Calculated properties

| crystal | space group | case | functional | largest ratio of power factor to scattering time at room temperature [×10¹⁰ W/(m K² s)] | largest ratio of power factor to scattering time at 600 K [×10¹⁰ W/(m K² s)] | largest ratio of power factor to scattering time at 900 K [×10¹⁰ W/(m K² s)] |
|---|---|---|---|---|---|---|
| KBrF4 | I4/mcm | electrons | HSE06 + spin-orbit coupling | 4.2 | 9.9 | 13 |